Q: What does PET-OMAD-S (machine-learned potential) give for ordered Si1.5Ge1.5N4 (No. 9)?
A: The K_0 is 194 GPa.

Task: estimate the PBE0 result for a zirconium atom occupying a scandium lattice site neighboring a vacant scandium site in cubic Sc2O3 (No. 206) (remark: at or just beyond a band edge in HSE06).
Answer: (-4/-2) defect level above the top of the valence band 6.19 eV and (-4/-2) defect level below the bottom of the conduction band 0.26 eV

Task: estimate the GGA-PBEsol result for Br substituting for Se in FeTeSe (P2/m) (1 in 8) (remark: doubtful: the smearing may have much effect on the result).
Answer: spin polarization P close to the Fermi level 0.78 %, total spin moment m_s of the cell 0.602 μ_B and highest spin magnetic moment among all atomic sites 0.207 μ_B

Q: What does r²SCAN give for Ni2YC2 (No. 26)?
A: The volume is 12.5 Å³ per atom.

Task: estimate the r²SCAN result for NaSr3RhO6 (R-3c).
Answer: avg. Bader vol. (Na) 7.9 Å3, avg. Bader vol. (Sr) 16.3 Å3, avg. Bader vol. (Rh) 10.0 Å3 and avg. Bader vol. (O) 14.4 Å3

Task: estimate the r2SCAN+rVV10 result for BaGeTe2 (No. 15).
Answer: barycentre of the filled part of the Te 5s band referenced to the valence band edge E_v -10.26 eV, tellurium 5p occupation number per atom 4.8 and barycentre of the filled part of the Te 5p band referenced to the valence band edge E_v -1.66 eV

Q: What does r2SCAN+rVV10 give for C30H8F10N4 (No. 2)?
A: The volume is 10.2 Å³ per atom.

Q: What does r2SCAN+rVV10 give for Ga4CdAs4S (No. 160)?
A: The largest eigenvalue of κ_lat (r2SCAN, phonon BTE, T = 300 K) is 18.45 W m⁻¹ K⁻¹.

Task: estimate the HSE result for RbZn3GaS5 (C2).
Answer: calculated band gap E_g 3.40 eV

Task: estimate the r2SCAN+DMFT at 600 K with a fixed double counting, paramagnetic result for Zn4Pd3Co (No. 139) (double counting: fixed, bands: r2scan, kelvin: 600).
Answer: calculated paramagnetic-phase band gap from dynamical mean-field theory 0.0 eV, largest persistent on-site moment along one axis in the paramagnetic DMFT solution 0.46 μ_B and largest instantaneous local magnetic moment along one axis from DMFT 1.33 μ_B

Q: What does r²SCAN give for a dilute Cr solute in SrRuO3 (I4/mcm) (remark: it replaces Ru)?
A: The solution energy E_sol at solute saturation is 0.18 eV, the volume change is -3.9 Å³ per solute atom and the magnetic moment m of the solute is -2.2 μ_B.

Task: estimate the HSE06 + SOC result for p-type conduction in wurtz-stannite CdLi2GeO4.
Answer: thermoelectric power at 600 K and a carrier density of 1e+18 cm⁻³ 820 μV K⁻¹, thermoelectric power at 600 K and a carrier density of 1e+19 cm⁻³ 622 μV K⁻¹, thermoelectric power at 600 K and a carrier density of 1e+20 cm⁻³ 424 μV K⁻¹ and thermoelectric power at 600 K and a carrier density of 1e+21 cm⁻³ 230 μV K⁻¹

Q: What does r2SCAN+rVV10 give for Tl2LiPSe4 (No. 82)?
A: The calculated E_g^dir is 1.80 eV and the calculated band-gap energy (incl. SOC) is 1.63 eV.

Q: What does r²SCAN give for AgNi4Mg (No. 216)?
A: The shear modulus G is 72.4 GPa, the modulus of elasticity in tension is 187 GPa, the Poisson's ratio (μ) is 0.29, the crystallographic density D_x is 7.99 g/cm^3, the bulk modulus B is 151 GPa and the elastic anisotropy index Aᵁ is 0.08.

Task: estimate the r2SCAN, from the Fermi surface result for Hf2CN (No. 123).
Answer: directionally averaged Drude plasma energy 6.55 eV

Task: estimate the r²SCAN result for GaAu2Cu5 (No. 139).
Answer: interband imaginary permittivity ε″ at 3 eV 7.5 and interband imaginary permittivity ε″ at 5 eV 5.6

Task: estimate the r²SCAN result for Zn4AgHf (No. 123).
Answer: volume 15.7 Å³ per atom

Task: estimate the r²SCAN result for a tantalum atom occupying a tungsten lattice site (10-fold site) in Al4W (No. 8) (substitution level 1/6).
Answer: substitution energy 0.19 eV

Q: What does GGA-PBEsol give for Sc2Al3AgSe8 (Imm2)?
A: The volume is 22.8 Å³ per atom.

Task: estimate the r2SCAN+rVV10 with HSE06 band edges result for a film of hexagonal NbAu2(10-10) on trigonal MgO2H2(0001) (remark: this method failed a lab check: a barrier's change between two metals on one substrate).
Answer: E_c − E_F at the interface 1.31 eV and E_F − E_v at the interface 5.23 eV

Q: What does r²SCAN give for PuNiTlS3 (No. 63)?
A: The calculated band gap E_g is 0.00 eV.

Task: estimate the r2SCAN+rVV10 result for SnSrSb (No. 63).
Answer: formation enthalpy -0.67 eV atom⁻¹

Task: estimate the r²SCAN result for the (0 0 1) surface of Sn2Ni3Sb (No. 63) (slab: large).
Answer: hydrogen adsorption energy calculated with the r²SCAN functional -0.478 eV

Task: estimate the r²SCAN result for In2RhYb (No. 63).
Answer: electronic density of states N(E_F) with SO coupling 1.50 per eV per atom